Computed values

Crystal	Symmetry	Theory	Result
ScHfCo₂Al₄	Amm2	DFT-r2SCAN	C44 63.2 GPa; C55 88.5 GPa; C66 126 GPa
Sr₃Lu₄O₉	R32	DFT-r2SCAN	C11 220 GPa; C12 101 GPa; C13 61.7 GPa; C33 243 GPa; C44 43.4 GPa; C14 -3.3 GPa
SrMg₂Ag	Cmcm	DFT-r2SCAN	C11 51.1 GPa; C12 25.0 GPa; C13 30.6 GPa; C22 42.3 GPa; C23 17.9 GPa; C33 59.4 GPa
Mn(H₂PO₄)₂·2H₂O	P2₁/c	r2SCAN+U+rVV10	C11 68.4 GPa; C12 38.0 GPa; C13 31.2 GPa; C22 99.2 GPa; C23 49.0 GPa; C33 84.5 GPa
Sr2Pd4AgGe3	P-4m2	DFT-r2SCAN	C11 125 GPa; C12 58.6 GPa; C13 88.9 GPa; C33 118 GPa; C44 30.1 GPa; C66 16.2 GPa
La₂NiGa₇	P4mm	DFT-r2SCAN	C11 136 GPa; C12 50.2 GPa; C13 59.4 GPa; C33 137 GPa; C44 46.8 GPa; C66 48.2 GPa
ordered Ge₀.₅Si₀.₅	P2₁	DFT-r2SCAN	C11 148 GPa; C12 52.5 GPa; C13 52.6 GPa; C22 148 GPa; C23 52.5 GPa; C33 148 GPa
AgCuGa₂Te₂Se₂	C2	r2SCAN+rVV10 and r2SCAN	C46 0.3 GPa
RhSnTe	P2₁/c	DFT-r2SCAN	C11 176 GPa; C12 61.5 GPa; C13 63.8 GPa; C22 221 GPa; C23 59.4 GPa; C33 167 GPa
Gd₂W₂O₉	P1̄	DFT-r2SCAN	C45 -3.1 GPa; C46 -4.9 GPa; C56 -0.2 GPa
Ba₃Bi₂Te₂S₄	R3̄m	r2SCAN+rVV10	C11 74.3 GPa; C12 22.5 GPa; C13 24.8 GPa; C33 44.9 GPa; C44 24.2 GPa; C14 -11.5 GPa
Ca2Ni2GaC	Immm	DFT-r2SCAN	C11 175 GPa; C12 76.9 GPa; C13 36.5 GPa; C22 236 GPa; C23 21.2 GPa; C33 114 GPa